Computed values

Within r2SCAN, a neutral O vacancy in rhombohedral lanthanum gallate (space group R-3c) (at the O-rich extreme) is found to have a formation energy of 5.63 eV.